Simulation summary

We ran optB88-vdW on tetragonal PbAgSeF [P4/nmm] and found that its unit cell volume (Z = 2) is 167.3 Å³. When monoclinic GdTlCs2O4 [P2_1] is calculated with r2SCAN meta-GGA, the cell volume V is 368.0 Å³ and the number of formula units Z is 2. When wurtzite mercury selenide is calculated with r2SCAN meta-GGA (remark: doubtful: two programs disagree under PBEsol), the cell volume V (Z = 2) is 118.9 Å³. We ran HSE06 hybrid DFT on CoAuNi [I4mm] (remark: doubtful: the cell isn't fully relaxed) and found that its cell volume (Z = 2) is 84.08 Å³ and its volume per atom is 14.01 Å³. We ran r2SCAN+rVV10 on monoclinic potassium tetrafluoroferrate(III) (KFeF4) [P2_1/c] and found that its unit-cell volume (12 atoms) is 168.1 Å³. We ran DFT-LDA on tetragonal ZnBa3N2O [P4/mmm] and found that its unit cell volume (7 atoms) is 146.3 Å³ and its volume per atom is 20.90 Å³. When TiTaMo3 [Fmm2] is calculated with CHGNet 0.3.0 (machine-learned potential), the volume of the unit cell is 327.8 Å³ and the number of atoms in the cell is 20. We ran r2SCAN+rVV10 on orthorhombic In2LiAsTeSe [Imm2] and found that its conventional cell volume (Z = 2) is 343.9 Å³. We ran PET-OMat-S (machine-learned potential) on trigonal VGaGe2 [P3m1] and found that its cell volume V (8 atoms) is 160.4 Å³ and its volume per atom is 20.05 Å³. When BaSr2V2O8 [R-3m] is calculated with r2SCAN meta-GGA, the unit cell volume (hexagonal axes, 39 atoms) is 566.7 Å³. We ran HSE06 hybrid DFT on tetragonal Pt4Ta [I4/m] and found that its unit cell volume is 154.7 Å³ and its number of formula units Z is 2. We ran r2SCAN+rVV10 on monoclinic BiTl2P2S7 [C2/c] and found that its cell volume (96 atoms) is 2434 Å³ and its volume per atom is 25.35 Å³.